formula & symmetry & functional & total magnetic moment per atom [μB/atom] \\
\hline
NaLaGe2Se4 & Cm, #8 & r²SCAN & 0.00 \\